Simulation summary

Eu(CH3ON)2(HCO2)3 in C2 was studied in DFT (r2SCAN), where its net magnetic moment equals 0.2 μB/atom.